DFT results

At the DFT-r2SCAN level, Ag₃PSe₄ (space group P4̄3m) shows a cell volume of 201.7 Å³ and a number of atoms in the cell of 8.
At the DFT-r2SCAN level, KTlCrO₄ (space group Cmcm) shows a cell volume (28 atoms) of 516.0 Å³ and a volume per atom of 18.43 Å³.
At the DFT-PBE level, D022-TiGa₃ shows a unit cell volume (8 atoms) of 127.4 Å³.
According to DFT-r2SCAN, PdTa2S6 (space group C2/m) has a volume of the unit cell (Z = 2) of 370.4 Å³.
At the rev-vdW-DF2 level, MgGe₂SnO₅ (space group P3m1) shows a conventional cell volume of 134.6 Å³ and a number of atoms in the cell of 9.
At the r2SCAN+rVV10 level, CuAuAs₂Te₂ (space group P2₁/c) shows a unit cell volume (24 atoms) of 574.1 Å³ and a volume per atom of 23.92 Å³.
According to r2SCAN+D3(BJ)-ATM, Ru₂Ga₂Ge (space group P3̄m1) has a cell volume (5 atoms) of 76.80 Å³ and a volume per atom of 15.36 Å³.
According to DFT-PBE, epsilon-Ti₂N has a volume of the unit cell of 74.41 Å³ and a number of formula units Z of 2.
At the SevenNet-l3i5 (machine-learned potential) level, ZnSe (space group P4₂/mnm) shows a conventional cell volume (8 atoms) of 199.2 Å³.
According to optB88-vdW, PbNbNO2 (space group I4cm) has a unit-cell volume of 282.1 Å³, a number of atoms in the cell of 20 and a volume per atom of 14.11 Å³.
At the PBE+D3(BJ) level, CuSnO₂ (space group P4mm) (remark: doubtful) shows a conventional cell volume (4 atoms) of 62.11 Å³.
At the DFT-PBEsol level, Ru₂Co (space group P3̄m1) shows a unit-cell volume (6 atoms) of 74.73 Å³.